SrMn3(P2O7)2 in P21/c; r²SCAN+U; rms displacement of P along the a axis at 298 K 0.072 Å; P rms displacement from equilibrium along b, ⟨u_b²⟩^(1/2), at 298 K 0.075 Å; square root of the c-axis mean-square displacement (MSD) of P at 298 K 0.069 Å; rms displacement of O along the a axis at 298 K 0.094 Å; O rms displacement from equilibrium along b, ⟨u_b²⟩^(1/2), at 298 K 0.095 Å; square root of the c-axis mean-square displacement (MSD) of O at 298 K 0.094 Å
Na3Pt10Si5 in #155; r2SCAN; average net Bader charge per Na atom 0.84 e; average net Bader charge per Pt atom -0.96 e; average net Bader charge per Si atom 1.41 e